First-principles data

formula  space group  functional  remark  result
tetragonal BaCdPF  P4/nmm  r2SCAN + spin-orbit coupling  -  undoped Seebeck coefficient (900 K) -298 μV/K
triclinic TlC₃H₂S  P1̄  r2SCAN + spin-orbit coupling  -  undoped Seebeck coefficient (900 K) -372 μV/K
tetragonal Ag₂MgSiSe₄  I4̄2m  r2SCAN + spin-orbit coupling  -  undoped Seebeck coefficient (900 K) -531 μV/K
rock-salt praseodymium bismuthide  -  hybrid DFT (HSE06)  -  undoped Seebeck coefficient (300 K) -4 μV/K; undoped Seebeck coefficient (600 K) -7 μV/K; undoped Seebeck coefficient (900 K) -10 μV/K
orthorhombic CaSn₄Te₅  Immm  HSE06 + spin-orbit coupling  -  undoped Seebeck coefficient (c, 300 K) 174 μV/K; undoped Seebeck coefficient (c, 600 K) 146 μV/K; undoped Seebeck coefficient (c, 900 K) 116 μV/K
monoclinic AgMgInSe₃  Cm  r2SCAN + spin-orbit coupling  The undoped crystal's own electrons and holes change the coefficient by 10 μV/K or more up to 10¹⁸ per cm³ at 600 K and up to 10¹⁹ at 900 K, and the second set's often at heavier doping and lower temperature too. Those values hang on the gap, and on giving electrons and holes the same relaxation time. r2SCAN usually makes a gap too narrow. HSE06 gives these bands a gap of 1.21 eV  undoped Seebeck coefficient (600 K) -365 μV/K; undoped Seebeck coefficient (900 K) -243 μV/K
orthorhombic CaBi₂O₄  Imma  r2SCAN + spin-orbit coupling  -  undoped Seebeck coefficient (900 K) -118 μV/K
hexagonal copper hydride (CuH)  P6₃mc  HSE06 + spin-orbit coupling  -  undoped Seebeck coefficient (a, 900 K) 568 μV/K; undoped Seebeck coefficient (c, 900 K) -403 μV/K
rhombohedral Ba₂RhTeO₆  R3̄m  HSE06 + spin-orbit coupling  -  undoped Seebeck coefficient (900 K) 645 μV/K
monoclinic Ca₂VN₃  C2/c  r2SCAN + spin-orbit coupling  -  undoped Seebeck coefficient (second, 900 K) 914 μV/K
monoclinic Sr₂AlSiP  P2₁/m  HSE06 + spin-orbit coupling  -  undoped Seebeck coefficient (best conducting, 600 K) 296 μV/K; undoped Seebeck coefficient (best conducting, 900 K) 186 μV/K; undoped Seebeck coefficient (second, 600 K) -366 μV/K; undoped Seebeck coefficient (second, 900 K) -246 μV/K; undoped Seebeck coefficient (third, 600 K) -55 μV/K
BaSr2As4  Fdd2  r2SCAN + spin-orbit coupling  The undoped crystal's own electrons and holes change the coefficient by 10 μV/K or more up to 10¹⁸ per cm³ at 600 K and up to 10¹⁹ at 900 K, and the second set's often at heavier doping and lower temperature too. Those values, of which some even have their sign reversed, hang on the gap, and on giving electrons and holes the same relaxation time. r2SCAN usually makes a gap too narrow. HSE06 gives these bands a gap of 1.11 eV  undoped Seebeck coefficient (a, 600 K) -519 μV/K; undoped Seebeck coefficient (a, 900 K) -365 μV/K; undoped Seebeck coefficient (b, 600 K) -460 μV/K; undoped Seebeck coefficient (b, 900 K) -373 μV/K; undoped Seebeck coefficient (c, 600 K) -169 μV/K; undoped Seebeck coefficient (c, 900 K) -225 μV/K
monoclinic BiInTe₃  P2₁/m  r2SCAN + spin-orbit coupling  The undoped crystal's own electrons and holes change the coefficient by 10 μV/K or more up to 10¹⁹ per cm³ at 300 K, up to 10²⁰ at 600 K and up to 10²⁰ at 900 K, and the second set's often at heavier doping and lower temperature too. Those values, of which some even have their sign reversed, hang on the gap, and on giving electrons and holes the same relaxation time. r2SCAN usually makes a gap too narrow. HSE06 gives these bands a gap of 0.24 eV  undoped Seebeck coefficient (best conducting, 300 K) -314 μV/K; undoped Seebeck coefficient (best conducting, 600 K) -212 μV/K; undoped Seebeck coefficient (best conducting, 900 K) -146 μV/K; undoped Seebeck coefficient (second, 300 K) 199 μV/K; undoped Seebeck coefficient (second, 600 K) 121 μV/K; undoped Seebeck coefficient (second, 900 K) 83 μV/K
rhombohedral Cu₃TaSe₃S  R3m  r2SCAN + spin-orbit coupling  -  undoped Seebeck coefficient (900 K) 137 μV/K
monoclinic RbAg₃S₂  C2/m  r2SCAN + spin-orbit coupling  The undoped crystal's own electrons and holes change the coefficient by 10 μV/K or more up to 10¹⁸ per cm³ at 600 K and up to 10¹⁹ at 900 K, and the second set's often at heavier doping and lower temperature too. Those values, of which some even have their sign reversed, hang on the gap, and on giving electrons and holes the same relaxation time. r2SCAN usually makes a gap too narrow. HSE06 gives these bands a gap of 1.15 eV  undoped Seebeck coefficient (third, 300 K) -881 μV/K; undoped Seebeck coefficient (third, 600 K) -454 μV/K; undoped Seebeck coefficient (third, 900 K) -309 μV/K